Simulation summary

Within rVV10, BaBi<sub>2</sub>Te<sub>4</sub> in R-3m is found to have a lowest optical phonon frequency at Γ (imaginary shown as negative) of 25.74 cm^-1.
A randomly substituted solid solution of BAs<sub>0.071</sub>N<sub>0.929</sub> in P6<sub>3</sub>/mmc was studied in r2SCAN+rVV10 (remark: The cell didn't keep the structure that is given, since its atoms moved up to 2.0 Å from their sites and it was strained by 18%, so its values are those of a distorted form), where its average B–N bond length equals 1.45 Å and its average B–As bond length equals 1.97 Å.
Within r2SCAN meta-GGA, Be3(PO4)2·2H2O in C2/c is found to have a Be-projected ⟨ω<sub>ph</sub>⟩ of 672 cm^-1, a H-projected ⟨ω<sub>ph</sub>⟩ of 1682 cm^-1, a P-projected ⟨ω<sub>ph</sub>⟩ of 659 cm^-1 and an O-projected ⟨ω<sub>ph</sub>⟩ of 530 cm^-1.
ZrTiMoO<sub>6</sub> in Cm was studied in HSE06 hybrid DFT, where its maximum local spin moment equals 1.696 μ_B.